Calculated properties

1. C7H4BrN3O2 (space group P21/c, no. 14): HSE06 calculated electronic band gap 2.56 eV
2. Ni4Zn3Sn (space group I4/mmm, no. 139): r²SCAN total DOS at the Fermi energy calculated with SOC 0.59 per eV per atom
3. Fe5Pt4Ni (space group Pmmm), +3.6% biaxial strain in the (001) plane, other dimensions held: EAM (force field) total energy per atom referenced to zero strain 39.51 meV/atom, mean in-plane normal stress in the tension-positive convention 13.24 GPa
4. Nb3Co2Cu (space group P-3m1, no. 164), uniaxial [11-20] strain of +2%, laterally clamped: HSE06 N(E) within ~0.2 eV of EF 0.611 states/eV per atom, total energy per atom referenced to zero strain 5.648 meV/atom, longitudinal stress in uniaxial tension (+) or compression (−) 6.021 GPa
5. V2Si (space group Pnma, no. 62): r²SCAN shortest V–Si bond length 2.50 Å, V–V nearest-neighbor distance 2.55 Å
6. Ca3AlP3 (space group P-1, no. 2): r2SCAN+rVV10 aluminum 3p occupation number per atom 1.9, phosphorus 3p occupation number per atom 4.7, band center ε_3p − E_VBM of occupied P states -1.47 eV
7. Sc2MnAlBi (space group P21, no. 4): r2SCAN+rVV10 largest site-resolved magnetic moment 3.52 Bohr magnetons, volume magnetization μ0M 0.00 T, magnitude of the spin polarization at the Fermi level 0.00 %
8. MgHg2Zn3Te6 (space group Pmm2, no. 25), under 3 GPa pressure: AM05 calculated smallest valence-to-conduction band gap at the same k-point 0.674 eV
9. cobaltite (cobalt arsenic sulfide): r²SCAN elastic constant C11 344 GPa, elastic constant C12 41.0 GPa, elastic constant C13 44.0 GPa, elastic constant C22 349 GPa, elastic constant C23 40.8 GPa, elastic constant C33 344 GPa
10. RbCuAl(PO4)2 (space group P21/c, no. 14): r²SCAN calculated lowest direct bandgap 1.83 eV
11. VO(HPO4)·4H2O (space group P-1, no. 2): r2SCAN+U+rVV10 asymptotic Curie temperature 1.3 K
12. Hf3In2N2 (space group R-3m, no. 166): r²SCAN theoretical density 11.49 g/cc, ΔE vs. competing phases 98 meV/atom, cohesive energy 5.90 eV/atom, Fermi-level density of states 0.52 per eV per atom
13. LaZn11(210) surface (space group I41/amd, no. 141): RPBE (remark: on (210), C next to Zn, O to La and Zn) dissociation barrier of adsorbed CO2 (RPBE) 0.49 eV, RPBE activation energy for CO2 dissociation from the gas phase 0.185 eV, transition-state energy ETS for dissociative adsorption of CO2 with the RPBE functional 0.18 eV
14. Ag3Hf3S8 (space group R-3m, no. 166): r²SCAN L* value 59, a* coordinate in CIELAB color space 1, CIELAB b* -8, colour coordinate C* (CIELAB) 8
15. Sr2Ag4Sb3As (space group P-4m2, no. 115): r2SCAN+rVV10 bulk modulus B 64 GPa
16. Hf2Fe3Ni4 (space group C2/m): r²SCAN net magnetic moment μ 0.79 Bohr magnetons per atom